First-principles data

DFT (r2SCAN) run on Sn2Pd6Si (#189) finished: B_0 = 156 GPa
DFT (r2SCAN) run on Bi4Si3O12 (I-43d) finished: B_0 = 65 GPa